crystal; space group; theory; result
Ag3SF2; Immm; DFT-r2SCAN; "distance to the convex hull 0.0 meV/atom; E_coh per atom 3.07 eV per atom; density of states at the Fermi energy 0.30 per eV per atom; bare linear specific-heat coefficient γb 4.26 mJ/(mol K²); D_calc 6.85 g cm⁻³"
TiTa6Mo2; C2/m; DFT-r2SCAN; "distance to the convex hull 28 meV/atom; E_coh per atom 7.16 eV per atom; density of states at the Fermi energy 0.98 per eV per atom; bare linear specific-heat coefficient γb 20.88 mJ/(mol K²); D_calc 14.09 g cm⁻³; ΔEf with SOC -0.088 eV per atom"
LiBaPaTe3; P21/m; r2SCAN+rVV10; "distance to the convex hull 31 meV/atom; E_coh per atom 4.42 eV per atom; density of states at the Fermi energy 0.09 per eV per atom; bare linear specific-heat coefficient γb 1.26 mJ/(mol K²); D_calc 6.30 g cm⁻³; ΔEf with SOC -1.376 eV per atom"
barium calcium protactinium oxide Ba2CaPaO6; P21/c; DFT-r2SCAN; "distance to the convex hull 49 meV/atom; E_coh per atom 6.20 eV per atom; density of states at the Fermi energy 0.45 per eV per atom; bare linear specific-heat coefficient γb 10.7 mJ/(mol K²); D_calc 6.35 g cm⁻³; ΔEf with SOC -3.272 eV per atom"
Zr4Ag3 intermetallic; I4/mmm; DFT-r2SCAN; "distance to the convex hull 16 meV/atom; E_coh per atom 4.58 eV per atom; density of states at the Fermi energy 0.49 per eV per atom; bare linear specific-heat coefficient γb 8.12 mJ/(mol K²); D_calc 7.92 g cm⁻³"
protactinium copper phosphide PaCuP2; I4/mmm; DFT-r2SCAN; "distance to the convex hull 42 meV/atom; E_coh per atom 5.12 eV per atom; density of states at the Fermi energy 0.68 per eV per atom; bare linear specific-heat coefficient γb 6.36 mJ/(mol K²); D_calc 8.74 g cm⁻³; ΔEf with SOC -0.870 eV per atom"
ReOBr4; I4/m; r2SCAN+rVV10; "distance to the convex hull 0.0 meV/atom; E_coh per atom 3.47 eV per atom; density of states at the Fermi energy 0.35 per eV per atom; bare linear specific-heat coefficient γb 4.98 mJ/(mol K²); D_calc 5.66 g cm⁻³; ΔEf with SOC -0.667 eV per atom"
Sc2GeTe; P63/mmc; DFT-r2SCAN; "distance to the convex hull 0.0 meV/atom; E_coh per atom 4.76 eV per atom; density of states at the Fermi energy 0.15 per eV per atom; bare linear specific-heat coefficient γb 1.40 mJ/(mol K²); D_calc 5.14 g cm⁻³; ΔEf with SOC -1.200 eV per atom"
ScRh2B2; I4/mmm; DFT-r2SCAN; "distance to the convex hull 39 meV/atom; E_coh per atom 6.20 eV per atom; density of states at the Fermi energy 0.36 per eV per atom; bare linear specific-heat coefficient γb 4.25 mJ/(mol K²); D_calc 7.57 g cm⁻³"
HfFeAl3 intermetallic; Pnma; DFT-r2SCAN; "distance to the convex hull 151 meV/atom; E_coh per atom 4.63 eV per atom; density of states at the Fermi energy 0.41 per eV per atom; bare linear specific-heat coefficient γb 4.90 mJ/(mol K²); D_calc 6.50 g cm⁻³; ΔEf with SOC -0.272 eV per atom"
Pd2CuAl4 intermetallic; P4/mmm; DFT-r2SCAN; "distance to the convex hull 39 meV/atom; E_coh per atom 4.38 eV per atom; density of states at the Fermi energy 0.28 per eV per atom; bare linear specific-heat coefficient γb 4.62 mJ/(mol K²); D_calc 6.03 g cm⁻³"
Sr2Zn4AlGe3; P-4m2; DFT-r2SCAN; "distance to the convex hull 23 meV/atom; E_coh per atom 2.89 eV per atom; density of states at the Fermi energy 0.22 per eV per atom; bare linear specific-heat coefficient γb 5.1 mJ/(mol K²); D_calc 5.63 g cm⁻³"